compound & space group & case & method & result \\
\hline
monoclinic Cu1 Sb3 Sn2 & Cc & (010) facet, Sb termination above CuSnSb & r²SCAN+rVV10 & direction-averaged surface stress (tensile positive) 0.2 N/m \\
Dy3ReO7 & C2221 & at 600 K & r2SCAN & cutoff frequency for 50% of the phonon heat transport in 100 nm grains 57 cm⁻¹; cutoff frequency for 90% of the phonon heat transport in 100 nm grains 264 cm⁻¹ \\